First-principles data

zinc-blende BeTe(110)/cubic GaN(110) interface
functional: r2SCAN+rVV10
ideal work of separation (W<sub>sep</sub>): 1.13 J m⁻²
shortest nearest-neighbour distance across the interface: 1.57 angstrom
interface dipole potential step ΔV: 0.345 eV

HgRb<sub>2</sub>GeSe<sub>4</sub> [I-4, #82]
functional: r2SCAN+D3(BJ)
one-third of the trace of the high-frequency dielectric tensor: 5.521
isotropically averaged refractive index n(λ → ∞): 2.350